With r2SCAN with spin-orbit coupling in second variation, we obtain for WFe3C (P4/mmm) a μ$_{orb}$ of the most magnetic atom (r2SCAN) of 0.059 Bohr magnetons.